DFT results

compound; symmetry; functional; cell volume V [Å³]; number of formula units Z
lead(II) titanate; Amm2; DFT (PBE); 129.8; 2